Q: What does DFT (r2SCAN) give for DyCoGa (Pnma)?
A: The maximum sphere-projected spin moment m_s without 4f moments is 1.42 μB, the mean spin-splitting energy over the uppermost 1 eV of the occupied bands is 0.044 eV, the mean spin-splitting energy over the first 1 eV of the unoccupied bands is 0.062 eV, the largest transport spin polarization is 16 % and the energy by which the best altermagnetic configuration is favored over the best non-altermagnetic one is 19 meV per magnetic atom.